Simulation summary

NbW3MoC5 (P3m1) by DFT-PBEsol => formation energy -0.24 eV/atom
CoAl6 (Cmcm) by DFT-r2SCAN => formation energy -0.16 eV/atom
Rb5Te2Cl2 (Cmce) by r2SCAN+rVV10 => formation energy -1.58 eV/atom
SiBrCl (Cc) by r2SCAN+rVV10 => formation energy -0.92 eV/atom
Ti2Co3Ir3 (R-3m), 2 + 2 superlattice by SevenNet-l3i5 (machine-learned potential) => formation energy -0.49 eV/atom
ZrGeSb (P4/nmm) by DFT-r2SCAN => formation energy -0.65 eV/atom
Ti2PdIrSiGe (Pm), superlattice with 1/1 periodicity by SevenNet-l3i5 (machine-learned potential) => formation energy -0.83 eV/atom
Sc6Se3TeO2 (C2/m) by r2SCAN+D3(BJ) => formation energy -1.96 eV/atom